DFT results

| Crystal | Symmetry | Functional | Formation energy [eV per atom] |
|---|---|---|---|
| C₁₂H₁₅ClO₃ | P1̄ | r²SCAN+rVV10 | -0.3 |
| TiWP₂ | P3̄m1 | r2SCAN | -0.8 |